DFT results

Task: estimate the r2SCAN result for Ca4P6N12S in No. 217.
Answer: frequency of the strongest IR mode 1078 1/cm, intensity of the strongest IR band 18735 km/mol, total intensity of the IR-active modes 31896 km/mol and frequency of the highest polar LO mode 1212 1/cm

Q: What does r2SCAN give for La2Pt4Ga3As in No. 115?
A: The reflectivity for light of wavelength 450 nm is 43 %, the reflectivity for light of wavelength 550 nm is 54 %, the reflectivity for light of wavelength 633 nm is 53 % and the reflectivity for light of wavelength 650 nm is 56 %.

Q: What does r2SCAN+rVV10 give for R3m BaTiO3(11-20) on F-43m InP(110)?
A: The work of interfacial separation is 1.13 J/m2, the minimum interfacial distance is 2.21 Å and the potential step due to the interface dipole is -1.87 eV.

Task: estimate the r2SCAN result for PbC4NH5S2 in No. 2.
Answer: computed dE_g/d ln V -0.22 eV and computed direct band gap deformation potential ∂E_g,dir/∂ln V 0.24 eV

Task: estimate the r2SCAN+rVV10 result for AuSn4As2 in No. 2 (remark: metallic, and in good metals electrons carry most of the heat).
Answer: bulk modulus divided by modulus of rigidity 3.51, longitudinal speed of sound 3.24 km s⁻¹, sound velocity v_T (shear mode) 1.47 km s⁻¹, average speed of sound 1.66 km s⁻¹, θ_Debye 168 K and κ_L,min 0.40 W/(m·K)

Task: estimate the r2SCAN+rVV10 result for Si0.69Y0.31O0.74N0.74 glass (remark: a learned potential made the glass).
Answer: density ρ 3.68 g cm⁻³

Q: What does r2SCAN+U give for Na3CoO3(11-2) surface in No. 2 (Na termination above O)?
A: The specific surface energy is 0.6 J/m2.

Q: What does WC give for Cs2CrBr6 in Fm-3m?
A: The magnetic moment is 0.2 μB per atom.

Task: estimate the r2SCAN result for Sc3TaO7 in No. 20.
Answer: m*_DOS (electrons) 2.1 m_0, conduction-band effective DOS at room temperature 7.6e+19 cm^-3, energy difference between the first and second conduction bands 0.01 eV, effective mass of a hole (m*_h) 2.3 m_0, valence-band density-of-states effective mass 2.5 m_0 and effective density of states for holes at room temperature 1e+20 cm^-3

Task: estimate the r2SCAN+U result for CaZnMn3Si5O15 in No. 2.
Answer: oxygen 2p occupation number per atom 5.2 and mean energy of the filled oxygen 2p states measured from the valence band edge -4.19 eV

Task: estimate the r2SCAN+U result for BiCrTeO6 in No. 163 (absolute temperature 300 K).
Answer: phonon frequency below which 50% of the heat is carried for a grain size of 100 nm 96 1/cm and phonon frequency below which 90% of the heat is carried for a grain size of 100 nm 332 1/cm

Task: estimate the r2SCAN result for Nb2Co12P7 in P-6.
Answer: Fermi-level DOS projected onto Nb 4d orbitals (per eV per Nb atom) 0.74, Fermi-level DOS projected onto Co 3d orbitals (per eV per Co atom) 0.45 and Fermi-level DOS projected onto P 3p orbitals (per eV per P atom) 0.094